1. Ba4La4Cu4O9(BO3)3 (Pmm2): r2SCAN+U net magnetic moment 0.01 μB per atom
2. Sn<sub>4</sub>Y<sub>5</sub> (P6<sub>3</sub>/mcm): r2SCAN meta-GGA net magnetic moment 0.00 μB per atom
3. Mn4Co5 (I4/mmm), +3.6% uniaxial strain along [100]: HSE06 hybrid DFT net magnetic moment 2.64 μB per atom
4. BaV2MoO8 (C2/m): r2SCAN+U net magnetic moment 0.00 μB per atom
5. Pt<sub>2</sub>PdLa (R-3m): GGA-PBEsol net magnetic moment 0.00 μB per atom
6. MnCoNiLi<sub>3</sub>O<sub>6</sub> (C2): r2SCAN meta-GGA (remark: in its own antiferromagnetic order) net magnetic moment 0.00 μB per atom
7. PdMnSrAs<sub>2</sub> (I-4m2): HSE06 hybrid DFT net magnetic moment 0.81 μB per atom
8. marcasite FeTe<sub>2</sub> (Pnnm): r2SCAN0 net magnetic moment 0.67 μB per atom
9. Pd<sub>6</sub>Ca<sub>2</sub>As<sub>5</sub> (I4/mmm): r2SCAN meta-GGA net magnetic moment 0.00 μB per atom
10. OsLa<sub>2</sub>LiO<sub>6</sub> (P2<sub>1</sub>/c): r2SCAN meta-GGA net magnetic moment 0.00 μB per atom
11. Mn<sub>2</sub>CrV<sub>8</sub> (C2/m): r2SCAN meta-GGA net magnetic moment 0.00 μB per atom
12. Pd<sub>2</sub>RuCo<sub>3</sub> (P4mm): r2SCAN meta-GGA net magnetic moment 1.36 μB per atom